Simulation summary

Formula	Symmetry	Theory	Remark	Result
MnPdRuSn	I4̄m2	r2SCAN	-	cell volume V 124.5 Å³; number of formula units Z 2
LaAuGe	P63mc	PBE	-	volume of the conventional unit cell (6 atoms) 144.3 Å³
SrZrSb2	R3m	r2SCAN+rVV10	-	conventional cell volume (hexagonal axes, 12 atoms) 364.0 Å³
AsIn₃N₂	P3m1	PET-OMAD-S (machine-learned potential)	-	volume of the unit cell (Z = 1) 114.7 Å³; volume per atom 19.12 Å³
CaClSeTl	R3m	SCAN+rVV10	-	unit cell volume (hexagonal axes) 352.4 Å³; number of formula units Z 3; volume per atom 29.37 Å³
C₁₈H₁₄ClP	P1̄	r2SCAN+rVV10	-	conventional cell volume 704.5 Å³; number of formula units Z 2
LaTaO4	Pbca	r2SCAN	-	unit cell volume 664.8 Å³; number of formula units Z 8
AuGeNbO5	Pca21	r2SCAN	-	conventional cell volume (64 atoms) 732.2 Å³
MoN₅Ti₄	P6̄m2	LDA	-	unit cell volume (10 atoms) 94.00 Å³
Cd₂OS	I4̄2d	PBEsol	-	conventional cell volume 321.1 Å³; number of atoms in the cell 16; volume per atom 20.07 Å³
GaN₂Zr	C2/m	PBEsol	-	unit cell volume (Z = 2) 89.95 Å³
AgSScTe	I2₁2₁2₁	LDA	-	conventional cell volume 426.8 Å³; number of formula units Z 4; volume per atom 26.67 Å³
RuW2Te4	P1	r2SCAN+rVV10	-	unit cell volume (Z = 2) 354.2 Å³
calcite-type gallium borate	R3̄c	LDA	-	cell volume (hexagonal axes) 251.1 Å³; number of formula units Z 6
Al5PAs3Sb	R3m	PBEsol	-	volume of the unit cell (hexagonal axes) 705.6 Å³; number of formula units Z 3
Ca₂LaO₆Ta	R3̄	CAM-B3LYP	-	cell volume (hexagonal axes, Z = 3) 436.0 Å³; volume per atom 14.53 Å³
Ag₂GaLuSe₂Te₂	C2	r2SCAN+D3(BJ)-ATM	-	volume of the unit cell (Z = 2) 473.0 Å³
Ge5C	P-62m	LDA	-	conventional cell volume 212.6 Å³; number of atoms in the cell 12
Ta2GaAl	Pmmm	SevenNet-0 (machine-learned potential)	doubtful: it relaxed to a cell whose proportions differ from the given one's by over 8%	volume of the unit cell (4 atoms) 66.28 Å³
Al₃As₂Sb	Imm2	PBE	-	cell volume V 306.7 Å³; number of formula units Z 2; volume per atom 25.56 Å³
Pt₃V	Pm3̄m	CHGNet 0.3.0 (machine-learned potential)	-	unit-cell volume 59.98 Å³; number of atoms in the cell 4
BiSbSeTe₂	C2/m	PBE+D3	-	conventional cell volume (20 atoms) 644.8 Å³
Ga₃Rh₂Ru	P4/mmm	optB88-vdW	-	unit cell volume (Z = 1) 84.75 Å³
SrZrAg2Zn2	P-3m1	r2SCAN+SOC	-	unit-cell volume 131.9 Å³; number of atoms in the cell 6; volume per atom 21.99 Å³
Zr2N2Se	P63/mmc	r2SCAN	-	volume of the unit cell 153.2 Å³; number of atoms in the cell 10
CdMg₂O₆Zn₃	P3m1	MACE-MPA-0 (machine-learned potential)	-	conventional cell volume 126.4 Å³; number of formula units Z 1
TiAl	P4/nmm	LDA	-	volume of the unit cell 62.21 Å³; number of formula units Z 2; volume per atom 15.55 Å³
La4MgRu	F-43m	r2SCAN	-	unit cell volume 2939 Å³; number of formula units Z 16
AlSnTe₃	P3̄1m	r2SCAN+rVV10+SOC	-	unit cell volume 323.0 Å³; number of formula units Z 2
Al₂GaLi₃S₆	Cm	HSE06	-	conventional cell volume (Z = 2) 415.1 Å³
NiPdZn₂	P4/mmm	HSE06	-	volume of the conventional unit cell 52.30 Å³; number of atoms in the cell 4
HfO₆Pb₂Sn	Fm3̄m	SevenNet-l3i5 (machine-learned potential)	-	cell volume V (Z = 4) 567.3 Å³